According to r2SCAN+rVV10, TaAgRb2S4 (Fddd) has a G-modulus of 9.6 GPa, a Young's modulus of 24.9 GPa, a Poisson ratio (ν) of 0.29, a ρ_calc of 4.21 g/cm3, a bulk modulus under hydrostatic loading of 19.1 GPa and a universal anisotropy factor AU of 1.5. According to r2SCAN meta-GGA, Cd4In6Sb12Te (I-43m) has a G-modulus of 17 GPa and a Young's modulus of 44 GPa. According to r2SCAN+U, V6BaO11 (Cmcm) has a G-modulus of 81.9 GPa, a Young's modulus of 215 GPa, a Poisson ratio (ν) of 0.31, a ρ_calc of 5.24 g/cm3, a bulk modulus under hydrostatic loading of 187 GPa and a universal anisotropy factor AU of 0.33. According to r2SCAN meta-GGA, Sc3RbS4 (P63/mmc) has a G-modulus of 40 GPa and a Young's modulus of 102 GPa. According to r2SCAN+rVV10, Mn2Se3S (Pm) has a G-modulus of 20.7 GPa, a Young's modulus of 52.3 GPa, a Poisson ratio (ν) of 0.26, a ρ_calc of 5.19 g/cm3, a bulk modulus under hydrostatic loading of 27.7 GPa and a universal anisotropy factor AU of 4.1. According to r2SCAN meta-GGA, Ga2Au2La (I4/mmm) has a G-modulus of 31.9 GPa, a Young's modulus of 86.3 GPa, a Poisson ratio (ν) of 0.35, a ρ_calc of 10.7 g/cm3, a bulk modulus under hydrostatic loading of 97.7 GPa and a universal anisotropy factor AU of 0.51. At the r2SCAN meta-GGA level, RhY5 (C2/m) shows a G-modulus of 27.2 GPa, a Young's modulus of 68.6 GPa, a Poisson ratio (ν) of 0.26, a ρ_calc of 5.22 g/cm3, a bulk modulus under hydrostatic loading of 46.8 GPa and a universal anisotropy factor AU of 0.35. At the DFT-LDA level, Nb3S2 (I4/mmm) shows a G-modulus of 81 GPa and a Young's modulus of 198 GPa. At the r2SCAN meta-GGA level, Pt3Mn (Cmmm) shows a G-modulus of 81.3 GPa, a Young's modulus of 218 GPa, a Poisson ratio (ν) of 0.34, a ρ_calc of 17.7 g/cm3, a bulk modulus under hydrostatic loading of 226 GPa and a universal anisotropy factor AU of 0.44. At the r2SCAN meta-GGA level, TiMoN (P4/nmm) shows a G-modulus of 136 GPa, a Young's modulus of 347 GPa, a Poisson ratio (ν) of 0.28, a ρ_calc of 7.41 g/cm3, a bulk modulus under hydrostatic loading of 258 GPa and a universal anisotropy factor AU of 0.20. At the r2SCAN meta-GGA level, PdNi2Ge4 (R-3m) shows a G-modulus of 53.6 GPa, a Young's modulus of 142 GPa, a Poisson ratio (ν) of 0.33, a ρ_calc of 8.03 g/cm3, a bulk modulus under hydrostatic loading of 136 GPa and a universal anisotropy factor AU of 0.55. At the r2SCAN meta-GGA level, Pt3Ir3Zr10 (P-62m) shows a G-modulus of 43 GPa. According to r2SCAN+rVV10, MgSrBaSbAs (Cmc21) has a G-modulus of 21.9 GPa, a Young's modulus of 54.9 GPa, a Poisson ratio (ν) of 0.25, a ρ_calc of 4.47 g/cm3, a bulk modulus under hydrostatic loading of 36.8 GPa and a universal anisotropy factor AU of 0.44. At the r2SCAN meta-GGA level, PdTi5S10 (P-1) shows a G-modulus of 32.7 GPa, a Young's modulus of 82.2 GPa, a Poisson ratio (ν) of 0.26, a ρ_calc of 3.68 g/cm3, a bulk modulus under hydrostatic loading of 52.5 GPa and a universal anisotropy factor AU of 2.2. At the r2SCAN+rVV10 level, CdSn2As2 (R-3m) shows a G-modulus of 26.5 GPa, a Young's modulus of 69.2 GPa, a Poisson ratio (ν) of 0.30, a ρ_calc of 6.85 g/cm3, a bulk modulus under hydrostatic loading of 58.1 GPa and a universal anisotropy factor AU of 0.31. At the r2SCAN meta-GGA level, Fe2YLuLi2H12 (I-42d) shows a G-modulus of 57 GPa. According to r2SCAN meta-GGA, GaRu2Y3 (P4/mmm) has a G-modulus of 46.0 GPa, a Young's modulus of 119 GPa, a Poisson ratio (ν) of 0.30, a ρ_calc of 7.21 g/cm3, a bulk modulus under hydrostatic loading of 96.7 GPa and a universal anisotropy factor AU of 0.06. According to r2SCAN meta-GGA, InPdEr (P-62m) has a G-modulus of 32.2 GPa, a Young's modulus of 87.2 GPa, a Poisson ratio (ν) of 0.35, a ρ_calc of 10.2 g/cm3, a bulk modulus under hydrostatic loading of 98.7 GPa and a universal anisotropy factor AU of 0.62. At the r2SCAN+rVV10 level, K2PtAs2Se6 (P-3) shows a G-modulus of 16 GPa and a Young's modulus of 41 GPa. At the r2SCAN meta-GGA level, Ga6Rh5Fe (Immm) shows a G-modulus of 81.0 GPa, a Young's modulus of 213 GPa, a Poisson ratio (ν) of 0.32, a ρ_calc of 10.3 g/cm3, a bulk modulus under hydrostatic loading of 194 GPa and a universal anisotropy factor AU of 0.12. At the r2SCAN+U level, SnWO4 (Pnna) shows a G-modulus of 45 GPa and a Young's modulus of 114 GPa. At the r2SCAN+rVV10 level, PdMg4Y (Cmcm) shows a G-modulus of 22 GPa and a Young's modulus of 57 GPa. At the r2SCAN+U level, Ba2CaYCo8O14 (P1) shows a G-modulus of 35.3 GPa, a Young's modulus of 96.1 GPa, a Poisson ratio (ν) of 0.36, a ρ_calc of 5.15 g/cm3, a bulk modulus under hydrostatic loading of 113 GPa and a universal anisotropy factor AU of 0.19. At the r2SCAN meta-GGA level, AlZn2MgLa4 (R-3m) shows a G-modulus of 22.7 GPa, a Young's modulus of 57.9 GPa, a Poisson ratio (ν) of 0.28, a ρ_calc of 5.46 g/cm3, a bulk modulus under hydrostatic loading of 43.0 GPa and a universal anisotropy factor AU of 1.2.